CaMgF₄ (calcium magnesium fluoride) [Cmcm]; vdW-DF2; unit cell volume (Z = 4) 333.0 Å³; volume per atom 13.87 Å³